r2SCAN-L predicts that the Re-In-Al compound ReInAl2 in I4/mmm, #139 has a unit cell volume of 129.3 Å³, a number of formula units Z of 2 and a volume per atom of 16.16 Å³.

HSE06 hybrid DFT predicts that Cu2InS3 in Cm has a unit cell volume (12 atoms) of 241.2 Å³.